r2SCAN gives Ba2CuO6Te [P-1] (remark: without LO-TO splitting) a top optical phonon of 696 cm⁻¹.